First-principles data

formula; space group; system; theory; remark; result
Sc₂S₃; Fddd; point defect P_S, 32h position, fractional coordinates 0.12, 0.37, 0.21; hybrid DFT (HSE06); further charges may be stable; "(+/3+) defect level above the top of the valence band 0.77 eV; (+/3+) defect level below the bottom of the conduction band 1.22 eV; (-/+) defect level above the top of the valence band 0.89 eV; (-/+) defect level below the bottom of the conduction band 1.10 eV"
Y6SeO12; R-3; Mg on Y's site; hybrid DFT (HSE06); -; "(-/+) defect level above the top of the valence band 1.22 eV; (-/+) defect level below the bottom of the conduction band 2.70 eV"
Cu6As4S9; P1; interstitial S; hybrid DFT (HSE06); further charges may be stable; "(2-/0) defect level above the top of the valence band 0.75 eV; (2-/0) defect level below the bottom of the conduction band 0.36 eV"
wurtzite InSb; P63mc; interstitial H; hybrid DFT (HSE06); -; "(0/+) defect level above the top of the valence band 0.37 eV; donor ionization energy (0/+) 0.00 eV"